Q: What does r2SCAN+rVV10 and r2SCAN give for InNaTe2 (space group I4/mcm)?
A: The average longitudinal optical (LO) phonon energy is 16 meV.

Q: What does r2SCAN+rVV10 give for C12H12CoN8 (space group P2_1/c)?
A: The magnetic moment per atom is 0.00 Bohr magnetons per atom.

Task: estimate the DFT (r2SCAN) result for SrHoIO6 (space group P-31c) (remark: 4f levels left out).
Answer: distance to the convex hull 0.0 meV atom⁻¹, ρ 5.76 g/cm3 and ΔHf (incl. SOC) -2.088 eV atom⁻¹

Task: estimate the DFT (r2SCAN) result for SrAgZnF6 (space group C2/c).
Answer: spacing between the uppermost valence band and the next one of like spin 0.17 eV

Task: estimate the hybrid DFT (HSE06) result for neodymium arsenate (NdAsO4) (space group P2_1/c) (remark: 4f levels left out).
Answer: calculated electronic band gap 6.23 eV

Task: estimate the DFT-PBEsol result for ZnMo2N (space group P6_3/mmc).
Answer: near-Fermi-level density of states (DOS, window half-width ≈ 0.2 eV) 0.414 states/eV per atom, GH 79.75 GPa, modulus of elasticity (Hill average) 215.0 GPa, stiffness matrix element C11 307.1 GPa, stiffness matrix element C12 227.6 GPa and stiffness matrix element C13 164.9 GPa

Q: What does r2SCAN+rVV10 give for Cs2HgZn2Se4 (space group C2/m)?
A: The formation energy is -0.94 eV atom⁻¹.

Q: What does HISS give for B3N2As (space group P3m1) (pressure: 6 GPa)?
A: The calculated electronic band gap is 0.00 eV.